First-principles data

When ZnIn2Cl4 (P21) is calculated with DFT-PBE, the volume of the conventional unit cell is 477.7 Å³ and the number of formula units Z is 2. When tetragonal MgPd6Cu2 (No. 136) is calculated with DFT (r2SCAN), the volume of the conventional unit cell (Z = 2) is 256.9 Å³ and the volume per atom is 14.27 Å³. When wurtzite MgO (No. 186) is calculated with DFT-PBEsol, the volume of the conventional unit cell is 47.40 Å³ and the number of formula units Z is 2. We ran hybrid DFT (HSE06) on L12 TiAl3 (Pm-3m) and found that its volume of the conventional unit cell is 61.94 Å³ and its number of formula units Z is 1. We ran DFT (r2SCAN) on orthorhombic Ir3In2GaB (No. 38) and found that its volume of the conventional unit cell is 223.0 Å³, its number of formula units Z is 2 and its volume per atom is 15.93 Å³. We ran DFT (r2SCAN) on trigonal HfV3In2C2 (No. 156) and found that its volume of the conventional unit cell (8 atoms) is 114.6 Å³. We ran r²SCAN+U on monoclinic Ca2MnO3 (No. 12) and found that its volume of the conventional unit cell is 306.7 Å³ and its number of atoms in the cell is 24. When cubic AcO (No. 225) is calculated with DFT (r2SCAN), the volume of the conventional unit cell is 154.3 Å³ and the number of formula units Z is 4.